Computed values

| compound | symmetry | theory | result |
|---|---|---|---|
| orthorhombic Zn7SSe6 | Imm2 | PET-OMAD-S (machine-learned potential) | volume of the unit cell (Z = 2) 612.9 Å³ |
| tetragonal CsPO3 | I-4 | r2SCAN0 | unit cell volume 736.4 Å³; number of atoms in the cell 40 |
| monoclinic Ga2Sb2PAs3 | Cm | PET-OMat-S (machine-learned potential) | volume of the unit cell 405.0 Å³; number of formula units Z 2 |
| hexagonal Mo2SiP | P-6m2 | r2SCAN | unit-cell volume (4 atoms) 58.40 Å³; volume per atom 14.60 Å³ |
| orthorhombic IrInS | Pmn2_1 | r2SCAN | volume of the conventional unit cell 110.9 Å³; number of atoms in the cell 6 |
| monoclinic Rb4H4TeS3 | Cm | MACE-MPA-0+D3(BJ) (machine-learned potential) | unit cell volume (24 atoms) 608.3 Å³ |
| orthorhombic Zr2Rh5Ga | Pbam | r2SCAN | unit cell volume (16 atoms) 244.0 Å³ |
| tetragonal Mg6CdAl | P4/mmm | r2SCAN | cell volume V 167.9 Å³; number of formula units Z 1; volume per atom 20.99 Å³ |
| triclinic AlGa3O4 | P1 | PBEsol | conventional cell volume 121.8 Å³; number of formula units Z 1 |
| orthorhombic SrMg2Pt | Cmcm | BEEF-vdW | unit cell volume (Z = 4) 406.8 Å³ |
| monoclinic Sn5HfCr4O15 | Cm | PBE+U | cell volume V (50 atoms) 654.0 Å³ |
| NaCl-type SnSe | - | PBEsol | cell volume V 210.1 Å³; number of formula units Z 4; volume per atom 26.26 Å³ |
| Cs2CoSiO4 | Cmc21 | HSE06 | cell volume (32 atoms) 605.1 Å³; volume per atom 18.91 Å³ |
| cubic ReTe2 | Pa-3 | rVV10 | unit cell volume (Z = 4) 293.4 Å³ |
| rhombohedral YbMnS2 | R-3m | r2SCAN | unit cell volume (hexagonal axes, Z = 3) 234.2 Å³ |
| Ce7Y2Pt2Pa2O24 | Imm2 | r2SCAN | unit cell volume 979.8 Å³; number of atoms in the cell 74; volume per atom 13.24 Å³ |
| rhombohedral K2ClBr | R-3m | PBE | volume of the conventional unit cell (hexagonal axes, 12 atoms) 415.6 Å³; volume per atom 34.63 Å³ |
| rhombohedral MgHg4S5 | R3m | MACE-MPA-0 (machine-learned potential) | unit cell volume (hexagonal axes) 789.6 Å³; number of atoms in the cell 30; volume per atom 26.32 Å³ |
| rhombohedral KScTeS | R3m | r2SCAN+rVV10 | unit cell volume (hexagonal axes) 324.4 Å³; number of formula units Z 3 |
| zinc-blende InP | F-43m | PBE | conventional cell volume 211.6 Å³; number of atoms in the cell 8 |
| tetragonal Cr3HfCN3 | P4/mmm | r2SCAN | conventional cell volume 79.91 Å³; number of atoms in the cell 8 |
| rhombohedral Ta2VN3 | R32 | LDA | cell volume (hexagonal axes, 18 atoms) 175.6 Å³ |
| tetragonal Na2GeN2 | I4/mmm | PBEsol | cell volume (10 atoms) 161.8 Å³; volume per atom 16.18 Å³ |
| triclinic Sc4La3BiO12 | P1 | MACE-MPA-0 (machine-learned potential) | cell volume (20 atoms) 276.2 Å³ |